r2SCAN gives Ba3AgZn3 (C2/m) (remark: metallic, and in good metals electrons carry most of the heat) a bulk-to-shear modulus ratio of 5.03, a longitudinal speed of sound of 2.37 km/s, a shear sound velocity of 0.94 km/s, an average speed of sound of 1.07 km/s, a T_Debye of 99 K and an amorphous limit of the lattice thermal conductivity of 0.23 W m-1 K-1. r2SCAN predicts that hexagonal Mg3Zn4 (P6_3/m) (remark: metallic, and in good metals electrons carry most of the heat) has a bulk-to-shear modulus ratio of 3.60, a longitudinal speed of sound of 4.13 km/s, a shear sound velocity of 1.86 km/s, an average speed of sound of 2.10 km/s, a T_Debye of 243 K and an amorphous limit of the lattice thermal conductivity of 0.66 W m-1 K-1.